Calculated properties

According to DFT-r2SCAN, Pu(BH4)2 (R-3m) has a main component Vzz of the EFG tensor at B of -0.19 ×10²¹ V/m², a B-site field-gradient asymmetry parameter of 0.00, a magnitude of the B quadrupole coupling constant of 0.191 MHz and a highest NQR transition frequency for B of 0.096 MHz.
According to DFT-HSE06, monoclinic FrMnF₄·2H₂O (C2/c, monoclinic) has a computed minimum vertical gap between the valence and conduction bands of 4.13 eV and a computed Eg (with SOC) of 4.13 eV.
At the DFT-r2SCAN level, monoclinic RhTaTi (C2/m, monoclinic) shows an unscreened free-carrier plasma energy ħω_p of 4.72 eV, a minimum principal-axis bare plasma energy ħω_p,min of 3.94 eV, a lowest volume plasmon energy Ep of 16.18 eV, a solar absorptivity of the opaque material of 40 %, a visible transmittance T_vis at a film thickness of 10 nm of 17 % and a spectral width of the hyperbolic regime of 0.00 eV.
According to r²SCAN+rVV10, Sr3La3ScTe8 (R-3m) has an elastic stiffness C11 of 72.1 GPa, an elastic stiffness C12 of 22.4 GPa, an elastic stiffness C13 of 31.4 GPa, an elastic stiffness C33 of 58.6 GPa, an elastic stiffness C44 of 33.5 GPa and an elastic stiffness C14 of -14.8 GPa.
At the r²SCAN with HSE06 band edges level, interstitial Cu in moganite (SiO2) (C2/c) (in the growth that favours it most) shows a midgap formation energy of 2.32 eV.
At the DFT-r2SCAN level, trigonal SnMgTeO₆ (P3̄1c, trigonal) shows a Mg-projected ⟨ωph⟩ of 361 1/cm, a Sn-projected ⟨ωph⟩ of 200 1/cm, a Te-projected ⟨ωph⟩ of 267 1/cm and an O-projected ⟨ωph⟩ of 482 1/cm.
At the r²SCAN+U level, monoclinic TiLiNa₂F₆ (P2₁/c, monoclinic) shows a main component Vzz of the EFG tensor at Na of -0.64 ×10²¹ V/m², a Na-site field-gradient asymmetry parameter of 0.66, a magnitude of the Na quadrupole coupling constant of 1.62 MHz, a highest NQR transition frequency for Na of 0.866 MHz, a main component Vzz of the EFG tensor at Li of 0.065 ×10²¹ V/m² and a Li-site field-gradient asymmetry parameter of 0.49.
According to DFT-r2SCAN, tetragonal Al₂TiMg (P4/mmm, tetragonal) has an interband ε2 at 3 eV of 16 and an interband ε2 at 5 eV of 14.
As measured, In2O3 (cubic, Ia-3) has an electron mass of 0.3 m_e. According to DFT-PBEsol, corundum-type In2O3 (R-3c) has an electron effective mass of 0.15 mₑ.
At the DFT-r2SCAN level, tetragonal Zn₅La₂Si₃ (P4mm, tetragonal) shows an interband ε2 at 0.5 eV of 83, an interband ε2 at 0.75 eV of 38, an interband ε2 at 1 eV of 32, an interband ε2 at 1.25 eV of 34, an interband ε2 at 1.5 eV of 26 and an interband ε2 at 2 eV of 25.
At the r²SCAN+rVV10 level, a film of RuO₂ (100) on CaZnF₄ (001) (remark: this method failed a lab check: work of separation) shows an interface separation energy of 1.48 J m-2.
According to r²SCAN+rVV10, C15H16O4 (P21) has an energy above the convex hull of 217 meV/atom, an E_coh of 4.92 eV per atom and a calculated density of 1.37 g cm⁻³.
According to r²SCAN + spin-orbit coupling, holes in Mg7Si8O22(O2) (C2/m) (remark: The holes are so heavy that they may hop rather than move in bands, which the calculation assumes) has a 600 K Seebeck coefficient when doped to 1e+18 carriers per cubic centimeter of 723 μV/K, a 600 K Seebeck coefficient when doped to 1e+19 carriers per cubic centimeter of 525 μV/K, a 600 K Seebeck coefficient when doped to 1e+20 carriers per cubic centimeter of 325 μV/K and a 600 K Seebeck coefficient when doped to 1e+21 carriers per cubic centimeter of 106 μV/K.
At the HSE06+BSE level, tetragonal PtRb₂H₄ (I4/mmm, tetragonal) shows an E_opt (first bright exciton) of 2.308 eV.
At the DFT-r2SCAN level, monoclinic Zn₂Mg₃La (C2/m, monoclinic) shows a volume-specific absorption cross-section σ_abs/V of a small sphere in H₂O (400–700 nm) of 19 μm²/μm³ and a volume-specific absorption cross-section σ_abs/V of a small sphere in H₂O (700–1350 nm) of 5.2 μm²/μm³.
At the r²SCAN+rVV10 shifted to the HSE06 gap level, NaSbSe2 (C2/c) shows a computed absorption edge offset above Eg of 0.32 eV, an E_onset (direct absorption, α = 10/μm) of 1.79 eV, a direct absorption coefficient at 589 nm of 13 per μm and an ideal solar cell efficiency for a 0.5 μm thick absorber with direct absorption only of 22.3 %.